NaAuH2S2 [Pm] | r2SCAN | electron effective mass m*: 0.27 mₑ